{"compound": "C8H2Cl2N2O2", "space_group": "Pnma, orthorhombic", "method": "r2SCAN+rVV10", "DOS effective mass md* of the conduction band [m_e]": 2.2, "effective density of states in the conduction band at 300 K [cm⁻³]": 8e+19, "ΔE to next CB [eV]": 0.00, "hole mass [m_e]": 7.0, "density-of-states mass md* for holes [m_e]": 6.1, "valence band effective density of states Nv at 300 K [cm⁻³]": 3.8e+20}